First-principles data

| compound | symmetry | theory | remark | result |
|---|---|---|---|---|
| NbEuF₆ | P1̄ | DFT-r2SCAN | the magnetic order is undecided | total magnetic moment 8.0 μB per formula unit |
| V₂HF | P4̄m2 | DFT-PBE | another spin order may be lower | net magnetic moment 2.21 μB per formula unit |
| RhMn₂ | I4/mmm | DFT-r2SCAN | - | magnetic moment 0.00 μB per formula unit |
| MnLiNaO₂ | P3m1 | DFT-r2SCAN | - | total magnetic moment 0.00 μB per formula unit |
| HgTiO3 | C2/c | DFT-r2SCAN | - | total magnetic moment per formula unit 0.00 μB |
| Ca2LaGa4 | Immm | DFT-r2SCAN | - | total spin moment 0.00 μB per formula unit |
| MnCe₃K₃S₈ | R3̄m | r²SCAN+rVV10 | - | total magnetic moment 6.0 μB per formula unit |
| ThScS₃ | Cmcm | r²SCAN+rVV10 | - | magnetic moment 0.00 μB per formula unit |
| BaAg2MnS4 | I222 | OFR2 | - | net moment per formula unit 3.11 μB |
| Zn₈Be₈Ge₁₅RuN₃₂ | P4̄ | B3LYP | - | net moment per formula unit 0.00 μB |
| SiNCl | Pca2₁ | DFT-HSE06 | - | total spin moment 0.00 μB per formula unit |
| CsSmSe₂ | R3̄m | DFT-r2SCAN | other calculations of this phase find no net moment | total magnetic moment per formula unit 5.0 μB |
| TlI | Cmcm | HSE06+D3 | - | total spin moment per formula unit 0.00 μB |
| ZnK₄S₃ | Cm | DFT-r2SCAN | - | magnetic moment 0.00 μB per formula unit |
| Co₂FeScSb₂ | Pmn2₁ | DFT-PBEsol | - | total magnetic moment 3.0 μB per formula unit |
| RbYMg2S4 | R-3m | r²SCAN+rVV10 | - | M_tot per f.u. 0.00 Bohr magnetons |